Computed values

crystal & space group & functional & S$_{vib}$(50 K) [J/(mol K)] & S$_{vib}$(100 K) [J/(mol K)] & S$_{vib}$(200 K) [J/(mol K)] & S$_{vib}$(298 K) [J/(mol K)] & S$_{vib}$(600 K) [J/(mol K)] & S$_{vib}$(1000 K) [J/(mol K)] \\
\hline
Co$_{2}$Mn & P$\bar{3}$m1, No. 164 & r2SCAN & 3.3 & 18.6 & 53.7 & 79.5 & 129.3 & 167.1 \\